{"formula": "monoclinic ThBeN2", "sg": "No. 14", "xc": "r2SCAN", "volume of the unit cell [Å³]": 197.1, "number of atoms in the cell": 16}